Compound & Space group & Theory & Remark & Result \\
\hline
Ca4Ag4Al & I4/mmm & GGA-PBEsol & - & unit-cell volume (Z = 2) 459.0 Å³; volume per atom 25.50 Å³ \\
ordered Sn$_{1.5}$Si$_{0.5}$Pb$_3$ & R3m, #160 & HSE & - & volume of the conventional unit cell (hexagonal axes) 1120 Å³; number of atoms in the cell 30 \\
Cu$_2$Pt$_3$La & P6/mmm, #191 & r2SCAN+rVV10 & - & volume of the conventional unit cell 102.7 Å³; number of formula units Z 1 \\
Ni$_2$Ba$_3$O$_6$ & I4/mmm, #139 & r²SCAN & - & conventional cell volume (Z = 2) 328.4 Å³ \\
HgK$_2$Te$_4$ & I$\bar{4}$2d, #122 & r²SCAN & - & volume of the conventional unit cell 1110 Å³; number of formula units Z 4 \\
alpha-lithium oxide & - & GGA-PBEsol & - & volume of the conventional unit cell 96.43 Å³; number of atoms in the cell 12 \\
Au$_2$Lu & I4/mmm, #139 & r²SCAN & - & unit cell volume 119.3 Å³; number of formula units Z 2; volume per atom 19.88 Å³ \\
AuNi2In2 & I4mm & HSE & doubtful: it relaxed to a cell whose proportions differ from the given one's by over 8% & unit cell volume 169.3 Å³; number of formula units Z 2; volume per atom 16.93 Å³ \\